Simulation summary

Tersoff (force field) run on orthorhombic tridymite (SiO2) [C222_1] finished: unit cell volume = 377.0 Å³, number of formula units Z = 8
r²SCAN run on Sc3Cu7Zn2 [R-3m] finished: unit cell volume (hexagonal axes) = 522.7 Å³, number of formula units Z = 3